Simulation summary

Within PET-MAD-S 1.6+D3(BJ) (machine-learned potential), C2F6Br5SeTa [Cmc21] (remark: without LO-TO splitting) is found to have a highest Γ-point phonon frequency of 1205 cm^-1.

SrRhZn2Ga [P4/mmm] was studied in DFT-r2SCAN, where its ε″ (interband, 3 eV) equals 15 and its ε″ (interband, 5 eV) equals 7.6.

MnCo2Ga4 [Cmmm] was studied in DFT-r2SCAN, where its enthalpy of formation equals -0.20 eV per atom.

Na3GaI4 (100) [I4/mmm] (12.8 Å thick film) was studied in DFT-PBEsol, where its valence band maximum below the vacuum level equals 4.76 eV.

Within DFT-r2SCAN, Be2CdZn2S5 [R3m] is found to have a low-frequency dielectric constant of 8.6.

Within DFT-r2SCAN, LaZnIn3 [I-4m2] is found to have a reflectivity at 450 nm of 61 %, a reflectivity at 550 nm of 60 %, a reflectivity at 633 nm of 62 % and a reflectivity at 650 nm of 61 %.

Within DFT-HSE06, a vanadium vacancy (Vac_V) in LaV3O9 [P21/m] (atomic position 2e: 0.74, 0.25, 0.35) is found to have a (1+/0) donor level above the valence band of 1.49 eV, a (1+/0) donor level below the conduction band of 2.71 eV, a (0/1-) acceptor level above the valence band of 2.03 eV, a (0/1-) acceptor level below the conduction band of 2.17 eV, a (1-/2-) double acceptor level above the valence band of 2.65 eV and a (1-/2-) double acceptor level below the conduction band of 1.55 eV.

wurtzite-derived Zn2PN3 was studied in AMSET without the carriers' screening of phonons (r²SCAN's bands fitted to HSE06's, with spin-orbit coupling), where its AMSET electron drift mobility at T = 600 K equals 49 cm²/(V s), its peak n-type thermoelectric power factor S²σ at 600 K from AMSET equals 3.1 μW/(cm K²), its AMSET-predicted Seebeck coefficient α at 600 K for 10¹⁹ cm⁻³ electron doping equals -218 μV K⁻¹, its peak n-type ZT at 600 K with an assumed lattice thermal conductivity equals 0.16, its AMSET electron mobility along the second-best axis at 600 K equals 52 cm²/(V s) and its polar optical phonon scattering rate of electrons in the pure crystal at 600 K equals 93.0 per ps.

Within DFT-r2SCAN, BaP10 [Cmc21] (evaluated at temperature T = 600 K) is found to have a frequency at 50% cumulative lattice thermal conductivity of 87 cm^-1 and a frequency at 90% cumulative lattice thermal conductivity of 207 cm^-1.

Within r²SCAN+rVV10, the fcc Au (100)/tetragonal AgAuF4 (101) interface is found to have a shortest film–substrate distance of 2.18 Å and an interface dipole potential of -2.07 eV.

Within DFT-r2SCAN, CaBi2O6 (10-11) [P-31m] (O-terminated, with O and Bi beneath, from the bulk band edges) is found to have a valence band maximum below the vacuum level of 7.72 eV.

Within DFT-r2SCAN, CaZnSi2O6 [C2/c] is found to have a C44 of 60.2 GPa, a C55 of 47.9 GPa, a C66 of 63.7 GPa, a C15 of 21.1 GPa, a C25 of 10.1 GPa and a C35 of 22.0 GPa.

Within r²SCAN+U, Na2CoPt2O6 [C2/m] is found to have an electron effective mass of 1.70 m_e.

La4Zn3Si5 [P-6m2] was studied in DFT-r2SCAN, where its volume per atom equals 22.2 Å3/atom.

Ag2(NH3)4SO4 [P-421c] was studied in r²SCAN+rVV10, where its size of the S NMR quadrupolar coupling C_Q equals 0.140 MHz and its highest NQR transition frequency for S equals 0.070 MHz.

hexagonal Ho(OH)3 (10-10) (O-terminated, with 2 H beneath, from the bulk band edges) was studied in DFT-r2SCAN (remark: 4f levels left out), where its CBM depth below vacuum equals 1.41 eV.

Within r²SCAN+rVV10, CsTbS2 [R-3m] (evaluated at temperature T = 600 K) is found to have a 3rd-order/2nd-order force ratio in percent for thermal displacements with classical statistics of 29, a % of heat-carrying phonon scattering from 4ph processes of 20 and a percentage contribution of tunneling to thermal conductivity of 5.

Within DFT-r2SCAN, RhPdPt2 [P4/mmm] is found to have an on-site magnetic moment m_Rh of 0.81 Bohr magnetons, an on-site magnetic moment m_Pd of 0.49 Bohr magnetons and an on-site magnetic moment m_Pt of 0.35 Bohr magnetons.

TiCuZnAl [F-43m] was studied in AM05, where its enthalpy of formation equals -0.21 eV per atom.

Within DFT-r2SCAN, substitutional antimony on the tellurium site (Sb_Te) (next to 4 Hg) in HgZnTe2 [P3m1] (site fraction 1/16) is found to have an energy of substitution of 0.81 eV.

Within DFT-HSE06, Mg on Si's site in 4H-SiC [P63mc] (remark: shallow levels aren't counted) is found to have a highest stable charge state q_max of 1 e and a most negative stable charge state of -2 e.

Within DFT-r2SCAN, Sr3In9Ga2 [Immm] is found to have a per-atom electron population of the occupied In(5s) states of 1.2, a barycentre of the filled part of the In 5s band referenced to the Fermi energy of -5.57 eV, a per-atom electron population of the occupied In(5p) states of 2.2, a barycentre of the filled part of the In 5p band referenced to the Fermi energy of -2.91 eV, a per-atom electron population of the occupied Ga(4s) states of 1.4 and a barycentre of the filled part of the Ga 4s band referenced to the Fermi energy of -5.41 eV.

Within DFT-r2SCAN, Mg2Rh3Zn [Cmmm] is found to have a colour parameter L* of 76, a CIELAB red-green coordinate a* of 2, a CIE b* of 0.00 and a CIE 1976 a,b chroma of 2.

monolayer WSi2N4 stacked on monolayer GaSe was studied in r²SCAN+rVV10 with HSE06 band edges (remark: this method failed a lab check: barrier for holes), where its valence band offset ΔE_v (positive if lower in WSi2N4) equals -0.625 eV.